DFT results

ThV2O6(SeO3) (Pbcm)
functional: HSE
computed smallest valence-to-conduction band separation at the same k-point: 3.66 eV
computed E_g^SOC: 3.63 eV
computed lowest direct energy gap with spin–orbit effects: 3.66 eV